Simulation summary

Crystal; Symmetry; Theory; Unit cell volume (12 atoms) [Å³]
NiGaAl; F-43m; r²SCAN+rVV10; 176.2